DFT results

Calculations on CsTbS2 [R-3m] (at 300 K) with r2SCAN+rVV10 yield a cubic anharmonicity of the forces at classical thermal amplitudes as a percentage of the harmonic term of 21, a percent 4-phonon contribution to τ⁻¹ of heat-carrying phonons of 13 and a Wigner coherence term as a percentage of total κL of 2. With MACE-MPA-0 (machine-learned potential), we obtain for Lu4SiGe3S4 [I-42m] a polycrystalline shear wave velocity of 2.766 km/s and a Debye temperature from elastic constants of 341.7 K. Calculations on the Ga 2p XPS peak of CuAu-ordered In0.5Ga0.5P (reference: gallium, in space group 64) with r2SCAN yield a core-electron binding energy (CEBE) measured from the VB top of 1116.59 eV, a core-level shift (CLS) of 0.19 eV, an initial-state shift of -0.48 eV and a core-hole screening contribution to the binding energy shift of 0.67 eV. Calculations on Ba2ZrS4 [No. 139] with r2SCAN+rVV10 and r2SCAN yield a conduction-band Fröhlich electron–phonon coupling constant of 1.61, a polaron binding energy for electrons of 56 meV, an effective mass of the electron polaron of 0.48 m₀, a hole–LO-phonon Fröhlich coupling αh of 2.78, an Eb (hole polaron) of 97 meV and a polaron mass for holes of 2.0 m₀. With r2SCAN, we obtain for Zr4GaC2 [No. 63] (remark: without LO-TO splitting) a highest Γ-point phonon frequency of 558 cm⁻¹. Calculations on Ba3Al10GeO20 [C2/m] with r2SCAN yield a VB1–VB2 splitting of 0.04 eV. Calculations on MgNbVO6 [No. 8] with r2SCAN yield a hole eff. mass (directional harmonic avg.) of 2.064 m₀. With TM, we obtain for a substitutional Ta impurity at the Y site (Ta_Y) in delafossite YCuO2 [No. 166] (sublattice concentration 1/7) (remark: doubtful: the moment doesn't fit the electron count, so bands are partly filled on this k-mesh) a net spin magnetic moment per cell of 0.968 μ_B and a largest local spin magnetic moment μ_spin of 0.599 μ_B. Calculations on Rb3AlAs2 [No. 72] with r2SCAN+rVV10 shifted to the HSE06 gap yield a RI at 589 nm (along a) of 3.03, a nb(589 nm) of 2.85 and a n (E ∥ c, λ = 589 nm) of 2.86. Calculations on ordered Cd0.5Zn0.5Te [No. 115] (+1% axial strain in the [110] direction) with HSE06 yield a cell parameter a of 4.492 Å, a c-axis lattice parameter of 6.366 Å, a ρ_calc of 5.599 g/cm³, an average nearest-neighbor distance ⟨dNN⟩ of 2.719 Å, a shortest Cd–neighbor distance in the first coordination shell of 2.825 Å and a longest Cd–X distance (X = first-shell neighbor) of 2.825 Å. Calculations on YNiSn2 [No. 62] with r2SCAN yield a DOS(EF) (with SOC) of 0.33 per eV per atom. With r2SCAN, we obtain for the (010) surface plane of K2HSBr [No. 11] (film thickness 7.2 Å) a surface electron affinity of 1.34 eV. With r2SCAN, we obtain for CsTa(PO4)2 [No. 12] a ∂Eg/∂p of 43.0 meV/GPa, a computed ∂Eg/∂(ln V) of -1.07 eV, a computed direct-gap volume deformation potential aV of -1.58 eV and a bulk modulus (K) of 24.9 GPa. Calculations on Bi2PN [P2] with r2SCAN+rVV10 yield a formation enthalpy of -0.10 eV per atom. Calculations on p-type carriers in BaP10 [No. 36] with r2SCAN with spin–orbit coupling yield a thermoelectric power at 300 K and a carrier density of 1e+18 cm⁻³ of 554 μV K⁻¹, a thermoelectric power at 300 K and a carrier density of 1e+19 cm⁻³ of 358 μV K⁻¹, a thermoelectric power at 300 K and a carrier density of 1e+20 cm⁻³ of 180 μV K⁻¹ and a thermoelectric power at 300 K and a carrier density of 1e+21 cm⁻³ of 48 μV K⁻¹. Calculations on CrGeS3 [No. 148] with r2SCAN+rVV10 yield a single-crystal elastic constant C15 of -5.1 GPa.